DFT results

3R-MoTe₂
functional: rVV10
ΔE relative to 2H: 2.82 meV atom⁻¹